With DFT-PBEsol, we obtain for Sc₂In₂GaN₅ [R3m, no. 160] a volume of the unit cell (hexagonal axes, 30 atoms) of 340.9 Å³.
With DFT-PBEsol, we obtain for OsSbP [Pmn2₁, no. 31] a volume of the conventional unit cell (Z = 2) of 106.8 Å³ and a volume per atom of 17.79 Å³.
With SOGGA, we obtain for Ge5SSe3Te [I4mm] a unit-cell volume of 435.0 Å³, a number of formula units Z of 2 and a volume per atom of 21.75 Å³.
With MACE-MPA-0 (machine-learned potential), we obtain for V2Rh3 [Immm] a volume of the conventional unit cell (10 atoms) of 138.1 Å³.
Calculations on BeZnO2 [I-42d] with DFT-PBE yield a volume of the unit cell of 148.8 Å³, a number of atoms in the cell of 16 and a volume per atom of 9.302 Å³.
Calculations on Ca₄GaNbO₈ [P2₁/c, no. 14] with DFT (r2SCAN) yield a cell volume (Z = 4) of 748.7 Å³.
With DFT (r2SCAN), we obtain for Ge₅Se₄Te [C2/m, no. 12] a conventional cell volume of 462.3 Å³ and a number of formula units Z of 2.
With hybrid DFT (HSE06), we obtain for Cu₂Si [Fm3̄m, no. 225] a unit cell volume of 169.6 Å³ and a number of formula units Z of 4.
Calculations on Ba₂Si [Pnma, no. 62] with DFT-PBE yield a cell volume (Z = 4) of 462.5 Å³ and a volume per atom of 38.54 Å³.
Calculations on SiSn [Fm-3m] with WC yield a unit cell volume (8 atoms) of 174.4 Å³.
With DFT (r2SCAN), we obtain for hexagonal VSi₂ a unit cell volume (9 atoms) of 112.4 Å³.
With DFT (r2SCAN), we obtain for Zn₂SeS [I4̄2d, no. 122] a cell volume (16 atoms) of 337.4 Å³.
Calculations on wurtzite InN [P6₃mc, no. 186] with DFT-PBEsol yield a unit-cell volume (4 atoms) of 61.99 Å³.
Calculations on AgSn₂ [R3̄m, no. 166] with MACE-MPA-0 (machine-learned potential) (remark: doubtful: it relaxed to a cell whose proportions differ from the given one's by over 8%) yield a unit cell volume (hexagonal axes) of 238.7 Å³ and a number of atoms in the cell of 9.
With DFT (r2SCAN), we obtain for Cd₄SnSiO₈ [F4̄3m, no. 216] a unit cell volume of 716.9 Å³ and a number of atoms in the cell of 56.
With DFT (r2SCAN), we obtain for GaPaSe₄ [P4/nbm, no. 125] a volume of the unit cell (12 atoms) of 319.3 Å³.